LiLuRhSb (space group F-43m) by r2SCAN+rVV10 => volume of the unit cell 277.3 Å³, number of formula units Z 4
A15 trivanadium silicide by PBE => unit cell volume (Z = 2) 104.1 Å³
Ca2Zn4AlSi3 (space group C222) by PBEsol => unit cell volume 353.8 Å³, number of atoms in the cell 20
PtPSCl (space group Pc) by r2SCAN => unit cell volume 187.6 Å³, number of formula units Z 2
hexagonal SrAgBi (space group No. 194) by r2SCAN+rVV10 => unit-cell volume 177.2 Å³, number of atoms in the cell 6, volume per atom 29.54 Å³
tetragonal LiInPo2 (space group No. 122) by r2SCAN+rVV10 => unit cell volume 568.5 Å³, number of formula units Z 4, volume per atom 35.53 Å³
Sr3Mn2O8 (space group R-3m) by r2SCAN => unit cell volume (hexagonal axes) 534.3 Å³, number of formula units Z 3
tetragonal HfSnO4 (space group No. 88) by PBEsol => unit cell volume 270.2 Å³, number of atoms in the cell 24
CaAl2Se4 (space group Fddd) by HSE06 => unit cell volume (Z = 32) 5678 Å³
hexagonal Hf3RhCo2Al3 (space group No. 189) by r2SCAN+rVV10 => unit cell volume 140.7 Å³, number of formula units Z 1
triclinic C6H4O2S2 (space group No. 2) by r2SCAN+D4 => unit cell volume 346.1 Å³, number of formula units Z 2, volume per atom 12.36 Å³
trigonal PbMgSeTe (space group No. 156) by LDA => conventional cell volume 131.6 Å³, number of atoms in the cell 4
orthorhombic Ti2ZnGe3 (space group No. 38) by PET-OMAD-S (machine-learned potential) => cell volume V 183.9 Å³, number of atoms in the cell 12
cubic VMn2Al (space group No. 225) by r2SCAN (remark: doubtful) => unit-cell volume (16 atoms) 221.8 Å³
monoclinic In2GaTe2S2 (space group No. 6) by PET-OMat-S (machine-learned potential) => unit-cell volume (Z = 2) 424.0 Å³
tetragonal LiCd2Bi (space group No. 123) by r2SCAN => unit-cell volume 91.84 Å³, number of atoms in the cell 4